Calculated properties

1. Nb₅B₂Sb (I4/mcm), antimony-121 Mössbauer spectra: r2SCAN meta-GGA isomer shift against InSb (Sb) 2.79 mm/s, quadrupole coupling (Sb) -3.69 mm/s, field gradient Vzz (Sb) 8.42 ×10²¹ V/m², field gradient's asymmetry (Sb) 0.00
2. AlZr₂Se₆ (R3̄m): r2SCAN+rVV10 calculated least direct gap 1.35 eV